Crystal  Space group  Functional  Remark  Result
CaCuPdF6  P42nm  r2SCAN shifted to the HSE06 gap  -  refractive index at 589 nm (E ⊥ c) 1.64; refractive index along the c axis at 589 nm 1.66
BaCu2Te2Se6  P-1  r2SCAN+rVV10 shifted to the HSE06 gap  -  real part of the refractive index at 589 nm with the electric field 25° off the b axis 1.78; refractive index at 589 nm at 27° to the c axis 3.74; index of refraction at 51° to the a-axis for a wavelength of 589 nm 4.37
Cu2ZrTeS2  C2/m  r2SCAN shifted to the HSE06 gap  -  refractive index at 589 nm at 3° to the c axis 3.46; n_b(589 nm) 3.46; refractive index at 589 nm nearly normal to the bc plane 4.33
dibismuth triselenide (Bi2Se3)  C2/m  r2SCAN+rVV10 shifted to the HSE06 gap  -  index of refraction at 18° to the a-axis for a wavelength of 589 nm 4.61; refractive index at 589 nm at 12° to the c axis 4.91; n_b(589 nm) 5.45
Cs3Rb(TeO3)2  P-3m1  r2SCAN+rVV10 shifted to the HSE06 gap  -  refractive index at 589 nm (E ⊥ c) 1.80; refractive index along the c axis at 589 nm 1.72
Rb3VTeSe3  R3m  r2SCAN+rVV10 shifted to the HSE06 gap  -  refractive index at 589 nm (E ⊥ c) 2.97; refractive index along the c axis at 589 nm 3.01
TlOsOCl4  C2/m  r2SCAN+rVV10 shifted to the HSE06 gap  -  real part of the refractive index at 589 nm with the electric field 3° off the b axis 6.03; refractive index at 589 nm at 11° to the c axis 2.50; index of refraction at 30° to the a-axis for a wavelength of 589 nm 2.37
C10H8N2O5  Ima2  r2SCAN+rVV10 shifted to the HSE06 gap  -  index of refraction for a-polarized light (589 nm) 1.50; n_b(589 nm) 2.07; refractive index along the c axis at 589 nm 2.11
VCl2·2H2O  C2/m  r2SCAN+U+rVV10 shifted to the HSE06 gap  -  n_b(589 nm) 1.66; index of refraction at 35° to the a-axis for a wavelength of 589 nm 1.69; refractive index at 589 nm at 42° to the c axis 1.76
Ag2HgSiSe2Te2  Aem2  PBEsol  doubtful: two programs disagree under PBEsol  589 nm refractive index 3.179
Cs2BaCd2O4  C2/m  r2SCAN shifted to the HSE06 gap  -  index of refraction at 20° to the a-axis for a wavelength of 589 nm 1.90; n_b(589 nm) 1.93; refractive index at 589 nm at 61° to the c axis 2.07
Dy5(BO3)2F9  C2/c  r2SCAN shifted to the HSE06 gap  -  refractive index at 589 nm nearly normal to the bc plane 1.67; refractive index at 589 nm at 3° to the c axis 1.70; n_b(589 nm) 1.70
Li7B18Cl  Amm2  r2SCAN shifted to the HSE06 gap  -  index of refraction for a-polarized light (589 nm) 2.71; n_b(589 nm) 2.68; refractive index along the c axis at 589 nm 2.68
C16H12Br2F2S2  P-1  r2SCAN+rVV10 shifted to the HSE06 gap  -  index of refraction at 21° to the a-axis for a wavelength of 589 nm 1.70; refractive index at 589 nm at 54° to the c axis 1.98; refractive index at 589 nm at 36° to the c axis 2.07
C5H11KO8S  P21  r2SCAN+rVV10 shifted to the HSE06 gap  -  index of refraction at 589 nm almost perpendicular to the ab-plane 1.60; n_b(589 nm) 1.61; index of refraction at 10° to the a-axis for a wavelength of 589 nm 1.62
C10H8AgN3O2  P2/c  r2SCAN+rVV10 shifted to the HSE06 gap  -  index of refraction at 23° to the a-axis for a wavelength of 589 nm 1.75; n_b(589 nm) 1.90; refractive index at 589 nm at 42° to the c axis 2.07
C28H26Cu2N6S4  P-1  r2SCAN+rVV10 shifted to the HSE06 gap  -  index of refraction at 37° to the a-axis for a wavelength of 589 nm 1.68; real part of the refractive index at 589 nm with the electric field 48° off the b axis 1.93; refractive index at 589 nm at 18° to the c axis 2.36
Zn3Cr4(PO4)6  P-1  r2SCAN+U shifted to the HSE06 gap  -  index of refraction at 51° to the a-axis for a wavelength of 589 nm 1.79; real part of the refractive index at 589 nm with the electric field 22° off the b axis 1.82; refractive index at 589 nm at 29° to the c axis 1.83
Mn2ZrSe4  P4122  r2SCAN shifted to the HSE06 gap  -  refractive index at 589 nm (E ⊥ c) 3.47; refractive index along the c axis at 589 nm 3.37
Y3Ge6N11  P4bm  r2SCAN shifted to the HSE06 gap  -  refractive index at 589 nm (E ⊥ c) 2.30; refractive index along the c axis at 589 nm 2.29
Ba5O4(OH)2  P-3m1  r2SCAN+rVV10 shifted to the HSE06 gap  -  refractive index at 589 nm (E ⊥ c) 1.87; refractive index along the c axis at 589 nm 1.86
MgNi3(P2O7)2  P21/c  r2SCAN+U shifted to the HSE06 gap  -  n_b(589 nm) 1.73; refractive index at 589 nm nearly normal to the bc plane 1.73; refractive index at 589 nm at 6° to the c axis 1.74
BaSmCuTeSe2  Cmcm  r2SCAN+rVV10 shifted to the HSE06 gap  -  index of refraction for a-polarized light (589 nm) 2.93; n_b(589 nm) 2.83; refractive index along the c axis at 589 nm 2.96
tricalcium diarsenide (Ca3As2)  P-3m1  r2SCAN+rVV10 shifted to the HSE06 gap  -  refractive index at 589 nm (E ⊥ c) 3.21; refractive index along the c axis at 589 nm 3.37
CuFeCl4  P-42c  r2SCAN+U+rVV10 shifted to the HSE06 gap  -  refractive index at 589 nm (E ⊥ c) 3.32; refractive index along the c axis at 589 nm 4.64
Tl2CeSmS4  P2/m  r2SCAN+rVV10 shifted to the HSE06 gap  -  index of refraction for a-polarized light (589 nm) 2.49; n_b(589 nm) 2.49; refractive index along c* at a wavelength of 589 nm 2.50
C10H2Cl4F3NO2  P-1  r2SCAN+rVV10 shifted to the HSE06 gap  -  index of refraction at 48° to the a-axis for a wavelength of 589 nm 1.51; real part of the refractive index at 589 nm with the electric field 28° off the b axis 2.02; refractive index at 589 nm at 34° to the c axis 2.07
Rb2Ac2PaSe6  C2/m  r2SCAN+rVV10 shifted to the HSE06 gap  -  refractive index along c* at a wavelength of 589 nm 2.05; index of refraction for a-polarized light (589 nm) 2.24; n_b(589 nm) 2.24
C16H10Br2F4N2  P-1  r2SCAN+rVV10 shifted to the HSE06 gap  -  refractive index at 589 nm nearly normal to the bc plane 1.64; real part of the refractive index at 589 nm with the electric field 5° off the b axis 1.82; index of refraction at 589 nm almost perpendicular to the ab-plane 2.03
SrHf4(AsO4)6  R-3  r2SCAN shifted to the HSE06 gap  -  refractive index at 589 nm (E ⊥ c) 1.71; refractive index along the c axis at 589 nm 1.72
Fr2AgCl7  I4/mmm  r2SCAN+rVV10 shifted to the HSE06 gap  -  refractive index at 589 nm (E ⊥ c) 3.44; refractive index along the c axis at 589 nm 2.48
BeCu2GeS4  Ama2  HSE06  doubtful: two programs disagree under PBEsol  589 nm refractive index 2.740